Computed values

BEEF-vdW gives Co2PdPt (P-1) (remark: another spin order may be lower) a total spin moment per formula unit of 4.44 μB.